Simulation summary

We ran SevenNet-0 (machine-learned potential) on tetragonal EuGa4 (space group No. 139) and found that its unit cell volume is 209.7 Å³ and its number of formula units Z is 2.